With r2SCAN+rVV10, we obtain for cubic Ga2RuO7 [Pa-3] a unit cell volume of 530.0 Å³ and a number of atoms in the cell of 40.
With SCAN, we obtain for cubic LaTiO3 [Pm-3m] a unit cell volume (Z = 1) of 60.89 Å³ and a volume per atom of 12.18 Å³.